| Crystal | Space group | System | Method | Remark | Result |
|---|---|---|---|---|---|
| Pd₃Pt | No. 65 | - | DFT-r2SCAN | - | net magnetic moment 0.40 μB per atom |
| TlAgPb2Cl6 | R3 | - | r²SCAN+rVV10 | - | nearest neighbours (Ag–Cl) 2.70 Å; nearest neighbours (Pb–Cl) 2.84 Å; nearest neighbours (Tl–Cl) 3.08 Å |
| Ra₂PuO₂(PO₄)₂ | No. 12 | - | r²SCAN+U | - | calculated least direct gap 1.90 eV; calculated band gap with spin-orbit coupling 1.79 eV |
| GaSn2Bi | R3m | - | r²SCAN+rVV10 | - | bulk modulus 52 GPa |
| CsNpBr₆ | No. 163 | - | r²SCAN+U | - | calculated least direct gap 1.07 eV; calculated band gap with spin-orbit coupling 0.89 eV |
| L12 TiPt₃ | No. 221 | - | DFT-r2SCAN | - | calculated band gap 0.00 eV |
| Sr₃Al₃N₅ | No. 2 | - | DFT-r2SCAN | - | calculated least direct gap 2.90 eV |
| Fm3̄m Au(111) deposited on Pnma SrCaSn(001) | - | - | r²SCAN+rVV10 with HSE06 band edges | this method failed a lab check: a barrier's change between two metals on one substrate | electron barrier 0.61 eV; hole barrier 0.01 eV |
| Sn₄Si₃ | No. 160 | biaxially strained by +2% in the (0001) plane | PET-OMat-S (machine-learned potential) | - | energy relative to the unstrained cell 6.851 meV/atom; mean in-plane stress, positive in tension 1.869 GPa |
| Li₃TaO₄ | No. 31 | - | DFT-r2SCAN | - | mean Bader basin volume (Li) 3.0 Å³; mean Bader basin volume (Ta) 11.4 Å³; mean Bader basin volume (O) 17.2 Å³ |
| BaGe2O5 | Cmce | electrons | r²SCAN + spin-orbit coupling | - | Seebeck coefficient at 300 K (doping 1e+18 per cm³) -350 μV/K; Seebeck coefficient at 300 K (doping 1e+19 per cm³) -166 μV/K; Seebeck coefficient at 300 K (doping 1e+20 per cm³) -51 μV/K |
| PtPdTl | No. 12 | - | optPBE-vdW | - | formation energy -0.07 eV per atom |
| C11H12N2O2 | P-1 | - | r²SCAN+rVV10 | - | hole mass (at 11° from [101]) 1.8 m_e; hole mass (at 23° from [110]) 16 m_e; hole mass (at 29° from the normal to the bc plane) 27 m_e |
| YAg2SnCl8 | P2/m | 119Sn Mössbauer spectrum | r²SCAN+rVV10 | - | isomer shift against CaSnO3 or SnO2 (Sn) 2.98 mm/s; quadrupole splitting (Sn) 0.63 mm/s; field gradient Vzz (Sn) -7.23 ×10²¹ V/m²; field gradient's asymmetry (Sn) 0.56 |
| HfNb4 | C2/m | - | DFT-HSE06 | - | formation energy 0.07 eV per atom |
| Mg₂NbN₃ | No. 15 | - | DFT-r2SCAN | - | electron density of states mass 1.2 m_e; effective density of conduction states at 300 K 3.3e+19 per cm³; distance to the next conduction band 1.20 eV; hole mass 0.72 m_e; hole density of states mass 0.76 m_e; effective density of valence states at 300 K 1.6e+19 per cm³ |